BaCa5ZrO8 [Immm]
functional: HSE
conventional cell volume: 469.4 Å³
number of atoms in the cell: 30

Sn2PbSi [R3m, rhombohedral]
functional: GGA-PBEsol
conventional cell volume (hexagonal axes, 12 atoms): 385.9 Å³

Na5InS4 [Pmmn, orthorhombic]
functional: r²SCAN
conventional cell volume (20 atoms): 512.8 Å³

PbGeCl4 [R-3m, rhombohedral]
functional: WC
conventional cell volume (hexagonal axes): 451.7 Å³
number of formula units Z: 3

Ag2CuAl3 [P4/mmm, tetragonal]
functional: vdW-DF3-opt1
conventional cell volume (Z = 1): 92.06 Å³

CSi5N8 [I-4, tetragonal]
functional: PET-OMat-S (machine-learned potential)
conventional cell volume (Z = 2): 253.8 Å³

YMn2Ga2C [P4/mmm, tetragonal]
functional: GGA-PBEsol
conventional cell volume (Z = 1): 81.37 Å³

Li2CaAg3 [P-3m1]
functional: GGA-PBE
conventional cell volume: 121.1 Å³
number of atoms in the cell: 6

KH [Fm-3m, cubic]
functional: rSCAN
conventional cell volume (Z = 4): 179.6 Å³

Sc3C2Cl [P-3m1, trigonal]
functional: r²SCAN
conventional cell volume: 90.58 Å³
number of atoms in the cell: 6

Ag2Cu7 [I4/mmm, tetragonal]
functional: r²SCAN
conventional cell volume (Z = 2): 230.0 Å³

stibiocolumbite (NbSbO4)
functional: r2SCAN+rVV10
conventional cell volume (24 atoms): 320.6 Å³
volume per atom: 13.36 Å³

matlockite-type BaFCl [P4/nmm, tetragonal]
functional: DFT-LDA
conventional cell volume (6 atoms): 130.4 Å³

Rh3CuPd2 [P-62m, hexagonal]
functional: PET-OMat-S (machine-learned potential)
conventional cell volume: 85.30 Å³
number of formula units Z: 1

Na2Li4S3 [I4/mmm, tetragonal]
functional: r2SCAN+rVV10
conventional cell volume (18 atoms): 297.9 Å³
volume per atom: 16.55 Å³

TiWMoAl [F-43m, cubic]
functional: DFT-LDA
conventional cell volume: 239.2 Å³
number of atoms in the cell: 16